DFT results

When Hf₂CSe MAX phase is calculated with r²SCAN, the net moment per formula unit is 0.00 μB.
When TlBaNpCl6 in P-31c is calculated with r2SCAN+U, the net moment per formula unit is 4.00 μB.
We ran r²SCAN on GaRuMnTa in #216 and found that its net moment per formula unit is 0.00 μB.
When ScLa₃O₆ in #148 is calculated with HSE, the net moment per formula unit is 0.00 μB.
We ran PBE+U on SbVO₄ in #109 and found that its net moment per formula unit is 2.00 μB.
We ran r²SCAN on Mn2Fe3Co in P4/nmm and found that its net moment per formula unit is 0.00 μB.
When Pt₂NdGe₂ in #129 is calculated with r²SCAN (remark: 4f moments left out), the net moment per formula unit is 0.00 μB.
We ran PBE0 on La23RuO24(O2)12 in Pm (remark: the magnetic order is undecided) and found that its net moment per formula unit is 3.00 μB.
When Cu₁₆Y₇LiO₃₂ in #1 is calculated with HSE (remark: the magnetic order is undecided), the net moment per formula unit is 0.00 μB.
We ran r2SCAN+D4 on antimony oxybromide (SbOBr) in #15 and found that its net moment per formula unit is 0.00 μB.
When Y₃Ba₂S₆ in #12 is calculated with r2SCAN+rVV10, the net moment per formula unit is 0.00 μB.
When NiCo₂Ti₅C₅ in #123 is calculated with r²SCAN, the net moment per formula unit is 0.00 μB.
We ran r²SCAN on Al₄Ho₃ in #71 (remark: 4f moments left out; the magnetic order is undecided) and found that its net moment per formula unit is 0.95 μB.
We ran M08-SO on MnMgC₂O₆ in #148 (remark: other calculations of this phase find no net moment) and found that its net moment per formula unit is 5.0 μB.
We ran r2SCAN+U on FeMg₃₀PbO₃₂ in #123 and found that its net moment per formula unit is 0.00 μB.
When Pr₄Ge₂I₃ in #164 is calculated with rev-vdW-DF2 (remark: 4f moments left out), the net moment per formula unit is 0.00 μB.